hafnium(IV) sulfide (HfS2) (R-3m, rhombohedral)
functional: r2SCAN+rVV10
thermal expansion at 300 K (a): 8.7 ppm/K
thermal expansion at 300 K (b): 8.7 ppm/K
thermal expansion at 300 K (c): 11.5 ppm/K

Ba2SrTeO6 (R-3, rhombohedral)
functional: r2SCAN
thermal expansion at 300 K (a): -0.7 ppm/K
thermal expansion at 300 K (b): -0.7 ppm/K
thermal expansion at 300 K (c): 30.0 ppm/K

Ge3Si (P-4m2, tetragonal)
functional: r2SCAN
thermal expansion at 300 K (a): 5.4 ppm/K
thermal expansion at 300 K (b): 5.4 ppm/K
thermal expansion at 300 K (c): 5.5 ppm/K

platinum digermanide (PtGe2) (Pnnm, orthorhombic)
functional: r2SCAN
thermal expansion at 300 K (a): -1.2 ppm/K
thermal expansion at 300 K (b): -1.2 ppm/K
thermal expansion at 300 K (c): 45.0 ppm/K

orthorhombic Y2TiO5 (Pnma)
functional: r2SCAN
thermal expansion at 300 K (a): 7.5 ppm/K
thermal expansion at 300 K (b): 10.5 ppm/K
thermal expansion at 300 K (c): 4.0 ppm/K